Computed values

La1 Ni1 Si2 Tc1 (No. 119); r²SCAN; cell volume V: 173.6 Å³; number of formula units Z: 2
D022 niobium trialuminide; GGA-PBE; cell volume V (Z = 2): 128.5 Å³; volume per atom: 16.07 Å³
Zr4V3CrGe4 (C2/m); PET-OMAD-S (machine-learned potential); cell volume V (24 atoms): 390.3 Å³
Cs8AuTl5In6 (R-3c); r2SCAN+rVV10; cell volume V (hexagonal axes, Z = 6): 5182 Å³
C3 Hf2 N1 Zr2 (No. 160); MACE-MPA-0 (machine-learned potential); cell volume V (hexagonal axes, 24 atoms): 302.9 Å³; volume per atom: 12.62 Å³
Mg1 O1 Sc3 (No. 221); r²SCAN; cell volume V: 89.85 Å³; number of atoms in the cell: 5
Ca2Pd3Be (R-3m); r²SCAN; cell volume V (hexagonal axes): 315.0 Å³; number of formula units Z: 3; volume per atom: 17.50 Å³
Cd3 Se1 Te5 Zn3 (No. 156); GGA-PBEsol; cell volume V (Z = 1): 357.9 Å³; volume per atom: 29.82 Å³